DFT results

## RbCdF₃ (rubidium cadmium fluoride) (Pm3̄m)
DFT-LDA results
remark: doubtful
unit cell volume: 80.82 Å³
number of formula units Z: 1

## WO₂ (tungsten dioxide) (I4/mmm)
r2SCAN+rVV10 results
unit cell volume (6 atoms): 58.56 Å³

## Ti₄O₇ (tetratitanium heptoxide) (P1̄)
DFT (r2SCAN) results
unit cell volume: 233.9 Å³
number of formula units Z: 2

## In5Si2 (P-3m1)
DFT (r2SCAN) results
unit cell volume: 1773 Å³
number of atoms in the cell: 70

## Ag18BiIn8Al9O36 (P-3m1)
r2SCANh results
unit cell volume (Z = 1): 928.8 Å³

## Hg₄CdSe₂Te₃ (C2/m)
SevenNet-0 (machine-learned potential) results
unit cell volume (20 atoms): 552.7 Å³

## SrPbO₃ (strontium plumbate) (Cmcm)
SevenNet-0 (machine-learned potential) results
unit cell volume: 302.0 Å³
number of atoms in the cell: 20

## Ag4CuAuV2Te8 (I-4m2)
DFT (PBEsol) results
unit cell volume (32 atoms): 938.0 Å³
volume per atom: 29.31 Å³

## MnF₄ (manganese tetrafluoride) (P1̄)
r2SCAN+U results
unit cell volume (70 atoms): 815.5 Å³
volume per atom: 11.65 Å³

## ScLu₂Li₃Te₆ (P3̄1m)
MACE-MPA-0 (machine-learned potential) results
unit cell volume: 325.0 Å³
number of formula units Z: 1

## GaCuFe₆ (Fm3̄m)
DFT (r2SCAN) results
unit cell volume: 382.7 Å³
number of atoms in the cell: 32
volume per atom: 11.96 Å³

## Ni₂Na₅O₇ (C2/m)
r2SCAN+U results
unit cell volume: 393.4 Å³
number of formula units Z: 2